- Gd2Co2Al [Immm, orthorhombic]: r2SCAN unit-cell volume (Z = 2) 192.1 Å³
- Mg14InPb [P4/mmm]: r2SCAN unit cell volume 364.8 Å³, number of atoms in the cell 16
- YAuO2 [P6_3/mmc, hexagonal]: PBEsol cell volume V (Z = 2) 129.3 Å³
- LaGd3S6 [P2_1/m, monoclinic]: r2SCAN volume of the conventional unit cell (20 atoms) 494.2 Å³, volume per atom 24.71 Å³
- AgLiO [P6_3/mmc, hexagonal]: PBE unit cell volume 70.21 Å³, number of formula units Z 2
- LiBiO2 [R-3m, rhombohedral]: SevenNet-l3i5+D3(BJ) (machine-learned potential) unit cell volume (hexagonal axes, 12 atoms) 158.6 Å³, volume per atom 13.21 Å³
- Mg3BeN2O [P4/mmm, tetragonal]: rVV10 cell volume 73.32 Å³, number of formula units Z 1
- CaAuSb [F-43m]: HSE06 volume of the conventional unit cell (12 atoms) 310.7 Å³
- TaIrCu4 [F-43m, cubic]: SevenNet-l3i5 (machine-learned potential) unit cell volume 307.1 Å³, number of atoms in the cell 24
- K3La3S3TeSe2 [Cm]: PBEsol cell volume V (24 atoms) 736.7 Å³
- KIr(PO4)2 [C2/m, monoclinic]: r2SCAN unit cell volume (24 atoms) 331.2 Å³
- PbBi [Pm-3m, cubic]: PBE conventional cell volume (Z = 1) 63.71 Å³